Computed values

Compound  Space group  System  Theory  Remark  Result  experimental value
ZnBeSe2  Cm, no. 8  -  r2SCAN  -  elastic constant (C44) 47.8 GPa; elastic constant (C55) 42.5 GPa; elastic constant (C66) 31.8 GPa; elastic constant (C15) 4.0 GPa; elastic constant (C25) 9.6 GPa; elastic constant (C35) -14.4 GPa  -
Ba6Rh2Cu  C2/m  -  r2SCAN+rVV10  -  energy above hull 63 meV/atom; cohesive energy 3.35 eV/atom; density 4.73 g/cm³  -
V (vanadium metal)  Im-3m, no. 229  -  PBEsol  -  density of states within about 0.2 eV of the Fermi level 1.736 states/eV per atom; mean Fermi velocity 4.068 10⁵ m/s; Drude plasma energy (mean over directions) 8.424 eV; resistivity times mean free path, ρλ (mean over directions) 3.379 10⁻¹⁶ Ω m²  plasma energy = 5.2 eV
YPd5Ga2(001) surface  I4/mmm, no. 139  top layer Ga, then 2 Pd  r2SCAN  -  surface energy 1.52 J/m2  -
TiO2(112) [I41/amd] grown on scheelite CaWO4(001)  -  -  r2SCAN+rVV10 with HSE06 band edges  -  valence offset (film less substrate) 0.86 eV; conduction offset (film less substrate) -1.13 eV  -
NaBa2O6I  Fm-3m, no. 225  -  HSE06  -  calculated smallest direct gap 4.562 eV  -
YPt4In  F-43m  -  r2SCAN  -  elastic constant (C11) 231 GPa; elastic constant (C12) 152 GPa; elastic constant (C44) 75.9 GPa  -
polar orthorhombic hafnium dioxide  -  migration of the titanium interstitial, charge state +2, unpaired electrons: 2  r2SCAN  r2SCAN's barrier changed by +0.40 eV from the smaller supercell to the larger, so it may not be converged in the cell's size; If the spin changes on the way, to 0 unpaired electrons, the barrier in r2SCAN could be as low as 2.57 eV  migration barrier (along [0 0 1]) 2.77 eV; upper bound on the migration barrier (within the (0 1 0) plane) 3.11 eV; upper bound on the migration barrier (in all three dimensions) 3.32 eV  -
α-trimagnesium dibismuthide  P-3m1, no. 164  Vac_Mg center, position 1a, x/a = 0, y/b = 0, z/c = 0  HSE06  -  transition level above valence band (0/-1) 0.00 eV; transition level below conduction band (0/-1) 0.24 eV; transition level above valence band (-1/-2) 0.01 eV; transition level below conduction band (-1/-2) 0.23 eV  -
Hf2V2C3  C2/m, no. 12  -  r2SCAN  -  volume 12.1 Å³/atom  -
Fm-3m BaF2(111) on P-3m1 SrMg2As2(0001), fit 2  -  -  r2SCAN+rVV10  -  work of separation 0.633 J/m²; shortest distance across 1.90 Å; interface dipole -1.27 eV  -
a-Co0.64Fe0.12Zr0.09B0.15  -  -  r2SCAN  a learned potential made the glass  harmonic heat capacity (500 K) 0.439 J/(g K); harmonic heat capacity (600 K) 0.445 J/(g K)  -
NaPbAuS2  P2/c, no. 13  -  r2SCAN+rVV10  -  electrons per atom (filled shells, Pb 6s) 2.0; band centre from the valence band top (filled shells, Pb 6s) -7.29 eV; electrons per atom (filled shells, Pb 6p) 1.5; electrons per atom (filled shells, Au 5d) 9.5; band centre from the valence band top (filled shells, Au 5d) -3.94 eV; electrons per atom (filled shells, S 3p) 4.8  -
Li4BiFeTe2O12(01-2) surface  P1, no. 1  -  r2SCAN  -  surface energy 0.93 J/m2  -
Bi2Ge3Te6  R-3m  -  r2SCAN + spin-orbit coupling  The undoped crystal's own electrons and holes change the coefficient by 10 μV/K or more up to 10¹⁸ per cm³ at 300 K, up to 10²⁰ at 600 K and up to 10²⁰ at 900 K, and the second set's often at heavier doping and lower temperature too. Those values hang on the gap, and on giving electrons and holes the same relaxation time. r2SCAN usually makes a gap too narrow. HSE06 gives these bands a gap of 0.19 eV  undoped Seebeck coefficient with scattering by density of states (300 K) 51 μV/K  -
BaFe2F7  P-1, no. 2  -  r2SCAN+U  -  other spins edge below the valence band top 1.77 eV; other spins edge above the conduction band bottom 3.01 eV  -
BaPbCl4  P4/mmm, no. 123  -  PET-MAD-S 1.6 (machine-learned potential)  -  energy of formation -2.19 eV/atom  -
EuV2O2F8  P-1, no. 2  -  r2SCAN+rVV10  -  site moments (Eu) 6.31 μB; site moments (V) 0.21 μB; site moments (O) -0.04 μB  -
CaPdAl  P-62m, no. 189  -  r2SCAN  -  quadrupole coupling size (Al) 4.69 MHz; highest NQR line (Al) 1.33 MHz  -
CaZn2In  Fm-3m, no. 225  -  r2SCAN  -  mean Bader charge (Ca) 1.27 e; mean Bader charge (Zn) -0.47 e; mean Bader charge (In) -0.33 e  -
PbVO2(SeO3)F  Pbca  -  r2SCAN + spin-orbit coupling  -  valence spin splitting 0.00 meV; valence spin splitting coefficient α 0.00 eV Å; conduction spin splitting 0.00 meV; conduction spin splitting coefficient α 0.00 eV Å  -
HfW2TiSi4  Pm  Mo substituting for Ti, 1 in 4  r2SCAN  -  density of states within about 0.4 eV of the Fermi level 0.402 states/eV per atom  -
BaSn3S6  P21/m, no. 11  T/K = 300  r2SCAN+rVV10  -  median free path (heat carriers) 27 nm; median speed (heat carriers) 2.1 km/s; median lifetime (heat carriers) 12 ps  -
Ba8Ca3Nb5O24  I4/mmm, no. 139  -  r2SCAN  -  largest atomic moment 0.10 μB; magnetisation 0.02 T; size of the spin polarisation at Fermi level 80 %; lead of parallel spins over the best other order 4 meV per magnetic atom  -
Ag2PdF4  P21/c  -  r2SCAN  -  energy above hull 0.0 meV/atom; cohesive energy 3.20 eV/atom; density 6.60 g/cm³  -
ScPSe3S  P-1, no. 2  -  r2SCAN+rVV10  -  mean Bader basin volume (Sc) 10.9 Å³; mean Bader basin volume (P) 13.5 Å³; mean Bader basin volume (Se) 32.3 Å³; mean Bader basin volume (S) 26.9 Å³  -
MgPt5P  P4/mmm, no. 123  -  PBEsol + spin-orbit coupling  -  electron phonon coupling lambda 0.25; three lowest branches share of lambda 27 %; superconducting temperature 0.00 K; superconducting temperature anisotropic 0.00 K; Sommerfeld coefficient with phonon enhancement 9.2 mJ/(K² mol of formula units); states of both spins at Fermi level 0.45 per eV per atom  -
Sc2Ru3Ga5  C2/c, no. 15  -  r2SCAN  -  volume 16.0 Å³/atom  -
CaPO3F·2H2O  P-1, no. 2  -  r2SCAN+rVV10  -  rms displacement at 298 K (F, a) 0.152 Å; rms displacement at 298 K (F, b) 0.133 Å; rms displacement at 298 K (F, c) 0.133 Å  -
CoPt3Bi8  P2/m, no. 10  -  r2SCAN+rVV10  -  density 12.60 g/cm³; energy above competing phases 50 meV/atom; cohesive energy 3.80 eV/atom; states at Fermi level 0.32 per eV per atom  -
ScSe2  C2/m  -  r2SCAN shifted to the HSE06 gap  -  calculated onset above band gap 0.10 eV; onset of direct absorption at 10 per μm 2.55 eV; direct absorption at 589 nm 2.0 per μm; efficiency of an ideal solar cell 0.5 μm thick by direct absorption 19.9 %  -
K2Ba2Pt  R-3m, no. 166  -  a calculation of the electrons' pair interaction (RPA screening on LDA's bands)  -  screened Coulomb repulsion μ 0.29  -